First-principles data

Q: What does r2SCAN+rVV10 shifted to the HSE06 gap give for orthorhombic C8H7N3S2 [No. 19]?
A: The long-wavelength limit of the optical refractive index n_∞ is 2.12, the ion-clamped dielectric constant is 4.48, the refractive index at a wavelength of 589 nm is 2.31, the long-wavelength birefringence is 0.401, the birefringence Δn at 589 nm is 0.574 and the V_d is 5.6.

Q: What does r²SCAN give for triclinic Cu2InAlSe2S2 [No. 1]?
A: The Frohlich constant for electrons is 0.264, the polaron binding energy for electrons is 8.9 meV, the electron polaron effective mass is 0.16 m0, the hole Fröhlich coupling constant is 0.668, the E_bind of the hole polaron is 23 meV and the mean longitudinal optical phonon energy is 33 meV.

Q: What does r²SCAN give for orthorhombic Nb4Ni [No. 69] (at 4 gigapascals)?
A: The mean atomic volume is 16.1 Å³ per atom.

When CoPt (ordered face-centred tetragonal, P4/mmm) is measured, the resistivity is 27 μΩ cm (slowly cooled, 23 wt% Co, approximate value).
Task: estimate the PBEsol result for L10 CoPt [No. 123].
Answer: electrical resistivity along the a axis at 300 K 3.6 μΩ cm and c-axis resistivity at 300 K 4.5 μΩ cm

Task: estimate the r2SCAN+rVV10 result for rhombohedral Na4SmTm3Te8 [No. 166].
Answer: mean atomic volume 30.7 Å³ per atom

Q: What does r2SCAN + SOC give for triclinic PtSi3As2 [No. 1] (remark: The undoped crystal's own electrons and holes change the coefficient by 10 μV/K or more up to 10¹⁸ per cm³ at 600 K and up to 10¹⁹ at 900 K, and the second set's often at heavier doping and lower temperature too. Those values, of which some even have their sign reversed, hang on the gap, and on giving electrons and holes the same relaxation time. r2SCAN usually makes a gap too narrow. HSE06 gives these bands a gap of 0.76 eV)?
A: The Seebeck coefficient S of the undoped material in its most conductive direction at 600 K is -286 μV/K, the Seebeck coefficient S of the undoped material in its most conductive direction at 900 K is -228 μV/K and the undoped Seebeck coefficient along the second-best conducting direction at 600 K is 137 μV/K.

Q: What does HSE06 give for Ge in place of Al or Ga at the interface of Al0.5Ga0.5As on GaAs(001) (1.56×10¹⁴ per cm²)?
A: The energy at the Ga site in bulk GaAs relative to the main interface site is 0.04 eV, the energy difference ΔE (Ga site in the 2nd GaAs atomic plane minus main interfacial site) is 0.06 eV, the relative energy when substituting for Ga in the first Al0.5Ga0.5As atomic layer (main interface site = 0) is 0.00 eV and the energy at the Ga site in bulk Al0.5Ga0.5As relative to the main interface site is -0.02 eV.

Q: What does r²SCAN give for NdRu4Sb12 [Im-3]?
A: The mean net atomic charge of Nd from Bader analysis is 1.63 e, the mean net atomic charge of Ru from Bader analysis is -0.54 e and the mean net atomic charge of Sb from Bader analysis is 0.04 e.

Task: estimate the r²SCAN result for rhombohedral CdInGaSiO6 [No. 146].
Answer: electron effective mass 0.26 m0

Task: estimate the PBEsol+SOC result for cubic Zr3SnH [No. 221] (constrained to the Ti3SnH lattice).
Answer: N(E) within ~0.2 eV of E_F 0.952 states/eV per atom

Task: estimate the MACE-MPA-0 (machine-learned potential) result for cubic titanium trialuminide (-1.5% biaxial strain parallel to (001)).
Answer: mean atomic volume 15.3 Å³ per atom

Task: estimate the r2SCAN+rVV10 result for a randomly substituted solid solution of Cu0.1Ag0.9InTe2 [No. 122].
Answer: mean atomic volume 33.1 Å³ per atom

Task: estimate the r2SCAN+rVV10 result for the 119Sn Mössbauer spectrum of KNaSnS3 [Cmcm].
Answer: isomer shift (IS) at the Sn site relative to CaSnO3 or SnO2 1.36 mm/s, QS(Sn) 1.67 mm/s, principal EFG component V_zz at the Sn site -19.6 ×10²¹ V/m² and electric field gradient asymmetry η at the tin nucleus 0.42

Task: estimate the r²SCAN result for rhombohedral AlGa [No. 166] (remark: doubtful).
Answer: out-of-plane (c-axis) ρλ product 5.044 10⁻¹⁶ Ω m²

Task: estimate the r2SCAN+rVV10 with HSE06 band edges result for the Nb2Se9 (010)/monoclinic Ga2O3 (100) heterojunction.
Answer: band offset VBM(film) − VBM(substrate) 1.84 eV and band offset CBM(film) − CBM(substrate) -0.835 eV

Task: estimate the r2SCAN with HSE06 band edges result for Ba on Mg's site in Ba2Mg3F10 [C2/m] (site 4i at 0.43 0 0.55).
Answer: (+/0) level relative to the valence band maximum 2.79 eV and donor ionization energy (+/0) 6.69 eV